Ag2 Br6 Se1 (Fm-3m) | PBEsol | unit cell volume (36 atoms): 968.6 Å³ | volume per atom: 26.90 Å³
HfSi3CGe3 (R3m) | PBEsol | unit cell volume (hexagonal axes): 467.8 Å³ | number of atoms in the cell: 24
Rb3Cr2Cl7 (I4/mmm) | r2SCAN+U+rVV10 | unit cell volume (24 atoms): 632.2 Å³ | volume per atom: 26.34 Å³
rhodium nickel phosphide RhNiP (F-43m) | WC | unit cell volume: 154.9 Å³ | number of atoms in the cell: 12
Bi3 Cl1 O4 (C2/c) | SCAN | unit cell volume (Z = 4): 600.6 Å³
Mg-Y-Zn compound Mg<sub>2</sub>Y<sub>3</sub>Zn (P-3m1) | r²SCAN | unit cell volume (6 atoms): 155.3 Å³
HfZr2CdB4 (P-6m2) | r²SCAN | unit cell volume: 105.5 Å³ | number of atoms in the cell: 8 | volume per atom: 13.19 Å³
niobium nitride Nb<sub>3</sub>N<sub>2</sub> (P-31m) | r²SCAN | unit cell volume: 992.8 Å³ | number of formula units Z: 16
tricalcium aluminate (I4/mmm) | r2SCAN+rVV10 | unit cell volume (22 atoms): 250.4 Å³ | volume per atom: 11.38 Å³
zinc blende ZnS (F-43m) | BLYP | unit cell volume: 170.4 Å³ | number of atoms in the cell: 8
SnGeSi2O8 (Pm) | PBEsol | unit cell volume: 111.3 Å³ | number of atoms in the cell: 12 | volume per atom: 9.279 Å³
Ca2MnH6 (Fm-3m) | r²SCAN | unit cell volume (36 atoms): 354.2 Å³
barium zinc zirconium sulfide Ba<sub>2</sub>ZnZrS<sub>5</sub> (Pmc2<sub>1</sub>) | r²SCAN | unit cell volume (18 atoms): 481.3 Å³
Ag2 Al1 Sb1 Te4 (I-4) | HSE06 | unit cell volume: 545.9 Å³ | number of atoms in the cell: 16
SrIn2Se2S2 (Fddd) | r2SCAN+rVV10 | unit cell volume: 6108 Å³ | number of atoms in the cell: 224
orthorhombic antimony sulfide | r2SCAN+rVV10 | unit cell volume (Z = 4): 515.6 Å³ | volume per atom: 25.78 Å³
lanthanum yttrium oxide (P2<sub>1</sub>/m) | LDA | unit cell volume (10 atoms): 142.0 Å³
MgCd2Zn3S3Se3 (P31m) | PBE+D3(BJ)+U | unit cell volume: 276.5 Å³ | number of atoms in the cell: 12
Zr-Nb-Al compound ZrNbAl<sub>4</sub> (P6/mmm) | LDA | unit cell volume (Z = 1): 99.14 Å³
V-Pd-Ag-Au compound V<sub>2</sub>Pd<sub>2</sub>AgAu (C2) | PBEsol (remark: doubtful) | unit cell volume (Z = 2): 175.4 Å³ | volume per atom: 14.61 Å³
strontium yttrium copper oxide Sr<sub>3</sub>YCu<sub>8</sub>O<sub>16</sub> (P-4) | r²SCAN | unit cell volume (Z = 1): 325.9 Å³
tantalum molybdenum nitride TaMoN<sub>2</sub> (P-3m1) | MACE-MPA-0 (machine-learned potential) | unit cell volume: 42.09 Å³ | number of formula units Z: 1
Sr6SbP5 (P31m) | PET-OMat-S (machine-learned potential) | unit cell volume (Z = 1): 362.9 Å³
zirconium iridium germanide ZrIrGe (Pnma) | PBEsol | unit cell volume (Z = 4): 197.7 Å³